DFT results

DFT (PBEsol) predicts that a neutral platinum-on-magnesium antisite (PtMg) in Mg2Pt9Ni intermetallic [P4/mmm] (supercell size: 48 atoms) has a density of states within about 0.4 eV of the Fermi energy of 1.026 states/eV per atom, an electron spin polarization in an energy window around E_F of -2.20 % and a max. atomic spin moment m_s of 0.427 μB.
DFT (r2SCAN) gives a neutral vacancy on the rhodium sublattice (VRh) in Ru5Rh intermetallic [R32] (supercell size: 24 atoms) a density of states within about 0.4 eV of the Fermi energy of 0.924 states/eV per atom.
DFT (r2SCAN) gives Mg2Ge (magnesium germanide) [P4/nmm] a density of states within about 0.4 eV of the Fermi energy of 0.247 states/eV per atom.
DFT (r2SCAN) predicts that Al substituting for Ge in CaPtGe [P21/c] (12.5% Al) (remark: doubtful: the average over energy may be far from the value at the Fermi level itself, and can even change the other way) has a density of states within about 0.4 eV of the Fermi energy of 0.263 states/eV per atom.
DFT-LDA predicts that a neutral Cu vacancy (5-fold site) in Ca2Cu3NiAs4 [P-4m2] (30-atom cell) has a density of states within about 0.4 eV of the Fermi energy of 0.421 states/eV per atom.
r2SCAN+rVV10 predicts that W substituting for Mo in Mo3Zn [Pm-3n] (1 in 24) has a density of states within about 0.4 eV of the Fermi energy of 0.660 states/eV per atom.
DFT (r2SCAN) predicts that a neutral Mo-on-Rh antisite in Mo2IrRh [Pmm2] (32-atom cell) has a density of states within about 0.4 eV of the Fermi energy of 0.792 states/eV per atom.
r2SCAN+SOC predicts that a nickel-on-ruthenium substitution (NiRu) (site 3 of 7) in Ru7Ir5 intermetallic [P3m1] (4.76% Ni substitution) has a density of states within about 0.4 eV of the Fermi energy of 0.877 states/eV per atom.
DFT (PBEsol) predicts that RuIr3Co3 intermetallic [P6_3/m] has a density of states within about 0.4 eV of the Fermi energy of 1.322 states/eV per atom, an electron spin polarization in an energy window around E_F of 5.21 % and a max. atomic spin moment m_s of 1.121 μB.
rVV10 gives TaPt2S5Te [Cm] a density of states within about 0.4 eV of the Fermi energy of 0.300 states/eV per atom, a shear modulus (VRH average) of 23.94 GPa, a Young's modulus E in the Hill approximation of 60.76 GPa, a max. Γ phonon freq. (computed cell) of 363.2 cm-1 and a ν (Hill average) of 0.269.
HSE12s predicts that a lithium-on-magnesium substitution (LiMg) (9-fold site) in Mg4La3Sc intermetallic [P4/mmm] (25% Li substitution) has a density of states within about 0.4 eV of the Fermi energy of 0.867 states/eV per atom.
DFT (PBEsol) gives a neutral C vacancy in TaNbInC [P-6m2] (32-atom cell) a density of states within about 0.4 eV of the Fermi energy of 0.455 states/eV per atom.
r2SCAN-L predicts that W2IrPt intermetallic [Pmm2] (superlattice period 3 + 3) has a density of states within about 0.4 eV of the Fermi energy of 0.545 states/eV per atom.
DFT (PBEsol) gives BaV3O8 [C2/m] a density of states within about 0.4 eV of the Fermi energy of 0.309 states/eV per atom, an electron spin polarization in an energy window around E_F of 77.82 % and a max. atomic spin moment m_s of 0.806 μB.
DFT (PBEsol) gives ZrTa2Ir9 intermetallic [P4/mmm] a density of states within about 0.4 eV of the Fermi energy of 0.485 states/eV per atom.
r2SCAN+D3(BJ) predicts that WTaSSe3 [C2/m] has a density of states within about 0.4 eV of the Fermi energy of 0.462 states/eV per atom.